crystal; space group; method; result
Ag2SnCl4; I41/amd; r2SCAN+rVV10; electron band mass 0.84 mₑ
Hg5SSeTe3; R3m; SevenNet-l3i5 (machine-learned potential); lowest q = 0 optical phonon frequency ν_opt (minus sign if imaginary) 13.37 cm^-1